EAM (force field) predicts that TaCo3 (P63/mmc) has a conventional cell volume of 97.82 Å³ and a number of formula units Z of 2.